Simulation summary

rhombohedral MgMnF6 (space group R-3), absolute temperature 600 K by r²SCAN+U => median free path (heat carriers) 12 nm, median speed (heat carriers) 3.1 km/s, median lifetime (heat carriers) 3.3 ps
monoclinic Na4BiInO6 (space group C2) by DFT (r2SCAN) => shear modulus 52.9 GPa, Young's modulus 131 GPa, Poisson ratio 0.24, density 5.61 g/cm³, hydrostatic bulk modulus 80.8 GPa, universal anisotropy index 0.31